Simulation summary

MACE-MPA-0+D3(BJ) (machine-learned potential) predicts that post-perovskite MgGeO3 (Cmcm) has a unit cell volume of 184.0 Å³, a number of atoms in the cell of 20 and a volume per atom of 9.199 Å³.
r²SCAN+U gives Mg1 Mn1 O4 Sn1 (Imma) a volume of the conventional unit cell of 336.3 Å³ and a number of formula units Z of 4.
PBEsol gives KLaHfNbO6 (F-43m) a conventional cell volume of 530.3 Å³ and a number of atoms in the cell of 40.
Hartree-Fock gives Mg1 S6 Se1 Zn6 (R3m) a volume of the unit cell (hexagonal axes) of 946.3 Å³ and a number of atoms in the cell of 42.
r2SCAN predicts that Be1 Cd3 Se4 (P-43m) has a conventional cell volume of 203.6 Å³ and a number of formula units Z of 1.
PET-MAD-S 1.6+D3(BJ) (machine-learned potential) gives Mg8 S6 Se1 Te1 (I-42m) a volume of the conventional unit cell of 765.8 Å³ and a number of formula units Z of 2.
PET-MAD-S 1.6 (machine-learned potential) predicts that Hf3TiAl2C2 (P3m1) has a unit cell volume of 126.1 Å³ and a number of atoms in the cell of 8.
r²SCAN+rVV10 predicts that K3Ag2PdCl9 (P-3m1) has a cell volume V of 373.5 Å³ and a number of formula units Z of 1.